Computed values

Rb2NaZnBi2 (Ibam) by r²SCAN+rVV10 -> magnetic moment on the bismuth atom 0.12 μB
MnCrAsO6 (P42nm) by r²SCAN+U -> magnetic moment on the manganese atom 2.50 μB, magnetic moment on the chromium atom -2.34 μB
Mn3CrS6 (R-3) by DFT-r2SCAN -> magnetic moment on the chromium atom 3.04 μB, magnetic moment on the sulfur atom -0.08 μB
Ca2NiPt3Ga4 (P-4m2) by DFT-r2SCAN -> magnetic moment on the nickel atom 0.31 μB
RbBa2Os3O12 (R-3m) by DFT-r2SCAN -> magnetic moment on the osmium atom 0.13 μB
FeCo5Ge3 (P63/mcm) by DFT-r2SCAN -> magnetic moment on the iron atom 2.84 μB
UScTc2 (P4/mmm) by DFT-r2SCAN -> magnetic moment on the uranium atom 0.33 μB, magnetic moment on the technetium atom -0.08 μB
CsMo(SO4)2 (P-3) by r²SCAN+U -> magnetic moment on the molybdenum atom 1.80 μB
Cs2NbI2Br4 (I4/mmm) by r²SCAN+rVV10 -> magnetic moment on the niobium atom 0.69 μB
Sc2Co3Pd (P63/mmc) by DFT-r2SCAN -> magnetic moment on the scandium atom -0.38 μB, magnetic moment on the cobalt atom 1.65 μB, magnetic moment on the palladium atom 0.03 μB
GaAlVF6 (P312) by r²SCAN+U -> magnetic moment on the vanadium atom 2.29 μB
Y6Ni2S (P21/c) by DFT-r2SCAN -> magnetic moment on the nickel atom 0.09 μB
KSrNpBr6 (P-31c) by r²SCAN+U -> magnetic moment on the neptunium atom 3.78 μB
Pa3UO8 (R-3m) by DFT-r2SCAN -> magnetic moment on the uranium atom 2.13 μB
TiNi14Ga (P4/mmm) by DFT-r2SCAN -> magnetic moment on the titanium atom -0.23 μB
ScFe4Ru (F-43m) by DFT-r2SCAN -> magnetic moment on the scandium atom -0.41 μB, magnetic moment on the iron atom 2.78 μB, magnetic moment on the ruthenium atom 1.33 μB